{"formula": "Hf2N2Se", "sg": "P63/mmc", "case": "+1.5% biaxial strain in the (0001) plane, other dimensions held", "xc": "HSE06", "wavenumber of the lowest-lying optical phonon at the Brillouin zone centre (negative if imaginary) [cm-1]": 48.56}
{"formula": "YGaCO", "sg": "R-3m", "xc": "HSE12", "wavenumber of the lowest-lying optical phonon at the Brillouin zone centre (negative if imaginary) [cm-1]": 95.68}
{"formula": "Ag2ThAu2Se4", "sg": "C2/m", "xc": "PBEsol", "wavenumber of the lowest-lying optical phonon at the Brillouin zone centre (negative if imaginary) [cm-1]": 33.43}
{"formula": "B20 RuGe", "sg": "P213", "case": "+1.5% biaxial strain in the (111) plane", "xc": "PBEsol", "wavenumber of the lowest-lying optical phonon at the Brillouin zone centre (negative if imaginary) [cm-1]": 115.7}
{"formula": "tantalum phosphide", "sg": "I41md", "xc": "PET-MAD-S 1.6 (machine-learned potential)", "wavenumber of the lowest-lying optical phonon at the Brillouin zone centre (negative if imaginary) [cm-1]": 127.8}
{"formula": "ZrNb5C6", "sg": "P4/mmm", "xc": "PET-MAD-S 1.6 (machine-learned potential)", "wavenumber of the lowest-lying optical phonon at the Brillouin zone centre (negative if imaginary) [cm-1]": 66.92}
{"formula": "Ba2Ag2SeTeH2", "sg": "P4mm", "case": "on the lattice of Ba2Ag2SeTeF2", "xc": "r2SCAN", "wavenumber of the lowest-lying optical phonon at the Brillouin zone centre (negative if imaginary) [cm-1]": 40.48}
{"formula": "Mg3ZrTi2Pd6", "sg": "Immm", "xc": "r2SCAN", "wavenumber of the lowest-lying optical phonon at the Brillouin zone centre (negative if imaginary) [cm-1]": 57.56}